Computed values

When CrMo2W (P4mm) is calculated with WC, the density of states within about 0.4 eV of the Fermi level is 0.680 states/eV per atom.

We ran DFT (r2SCAN) on Ba2Zn3Ga4Sn (P-4m2) and found that its density of states within about 0.4 eV of the Fermi level is 0.340 states/eV per atom.

When the point defect As(Si) in Pt5Ba2Si (I4mm) (1 in 4) is calculated with DFT (PBEsol), the density of states within about 0.4 eV of the Fermi level is 0.332 states/eV per atom.

We ran DFT (r2SCAN) on the point defect V(Ag)[0] in AgPd2B (R3m) (28-atom cell) and found that its density of states within about 0.4 eV of the Fermi level is 0.236 states/eV per atom.

We ran rMS-RPBEl on W2Ga2Al7 (C2/m) and found that its density of states within about 0.4 eV of the Fermi level is 0.366 states/eV per atom.

When Co2ZrSi2 (I4/mmm) is calculated with DFT (r2SCAN), the density of states within about 0.4 eV of the Fermi level is 0.498 states/eV per atom.

We ran TASK on GaAlMg2Y2La2 (Pma2) (2 + 2 superlattice) and found that its density of states within about 0.4 eV of the Fermi level is 0.553 states/eV per atom.

When delta-CuTi (P4/mmm) is calculated with optB86b-vdW, the density of states within about 0.4 eV of the Fermi level is 1.197 states/eV per atom.

When the point defect Sb(W) in AlWO4 (Cmmm) (1 in 4) is calculated with MS1 (remark: doubtful: the average over energy may be far from the value at the Fermi level itself, and can even change the other way), the density of states within about 0.4 eV of the Fermi level is 0.223 states/eV per atom.

We ran SOGGA on Ni6HfSi6 (P6/mmm) and found that its density of states within about 0.4 eV of the Fermi level is 0.538 states/eV per atom.

We ran rev-vdW-DF2 on W2HfN (P4/nmm) and found that its density of states within about 0.4 eV of the Fermi level is 0.488 states/eV per atom.

We ran DFT (r2SCAN) on NiMg2Se4 (Imma) and found that its density of states within about 0.4 eV of the Fermi level is 0.491 states/eV per atom.

We ran optB88-vdW on TaNbB4 (Pmma) (2 + 2 superlattice) and found that its density of states within about 0.4 eV of the Fermi level is 0.326 states/eV per atom.

When Ni3PdZr2HfSb4 (Pm) (+1.6% biaxial strain in the (001) plane, other dimensions held) is calculated with DFT (PBEsol), the density of states within about 0.4 eV of the Fermi level is 0.502 states/eV per atom, the energy relative to the unstrained cell is 7.047 meV/atom and the mean in-plane stress, positive in tension is 3.685 GPa.

When ZnRh9Ti2 (P4/mmm) is calculated with hybrid DFT (HSE06), the density of states within about 0.4 eV of the Fermi level is 0.591 states/eV per atom.

When Ta substituting for V (site 2 of 2) in V4InC2Sb (P-6m2) (1 in 16) is calculated with DFT (r2SCAN), the density of states within about 0.4 eV of the Fermi level is 0.723 states/eV per atom.

When CoTi4 (I4/m) is calculated with DFT (LDA), the density of states within about 0.4 eV of the Fermi level is 1.370 states/eV per atom.

We ran DFT (PBEsol) on Sn2Cu2AgNi3 (P-4m2) and found that its density of states within about 0.4 eV of the Fermi level is 0.514 states/eV per atom.